According to r2SCAN meta-GGA, Sn4InCs3 (Cmcm, #63) has a magnetic moment of 0.00 μB per formula unit.
At the r²SCAN+U+rVV10 level, UCuI6 (C2, #5) shows a magnetic moment of 0.00 μB per formula unit.
At the r²SCAN+rVV10 level, C11H16Cu3N6OS3 (P-1, #2) shows a magnetic moment of 0.00 μB per formula unit.
At the r2SCAN meta-GGA level, AlY (Cmcm, #63) (remark: the magnetic order is undecided) shows a magnetic moment of 0.4 μB per formula unit.
According to r2SCAN meta-GGA, ZrNi4P2 (P42/mnm) has a magnetic moment of 0.00 μB per formula unit.
According to r2SCAN meta-GGA, KCoZr2F11 (C2/m) (remark: another spin order may be lower) has a magnetic moment of 3.0 μB per formula unit.
At the r²SCAN+rVV10 level, BiAuKRb (P2_1/m, #11) shows a magnetic moment of 0.00 μB per formula unit.
At the r2SCAN meta-GGA level, AlFe2Si (Fm-3m, #225) (remark: the magnetic order is undecided) shows a magnetic moment of 0.4 μB per formula unit.
According to r2SCAN meta-GGA, Pt2Ag3Fe4 (Imm2, #44) (remark: another spin order may be lower) has a magnetic moment of 12.88 μB per formula unit.
According to r²SCAN+rVV10, OsAg6Cl12 (R-3, #148) has a magnetic moment of 2.07 μB per formula unit.
According to r2SCAN meta-GGA, OsSr2H6 (Fm-3m, #225) has a magnetic moment of 0.00 μB per formula unit.
At the r2SCAN meta-GGA level, CuTiSi (Pnma, #62) shows a magnetic moment of 0.00 μB per formula unit.
At the GGA-PBE level, V2Hf5O13 (C2/m, #12) shows a magnetic moment of 0.00 μB per formula unit.
According to r2SCAN meta-GGA, IrNi5CuAu (Immm) (remark: doubtful; another spin order may be lower) has a magnetic moment of 3.97 μB per formula unit.
According to HSE06+D3, In3CuS5 (C222, #21) has a magnetic moment of 0.00 μB per formula unit.
According to r²SCAN+rVV10, MoYB4 (Pbam, #55) has a magnetic moment of 0.00 μB per formula unit.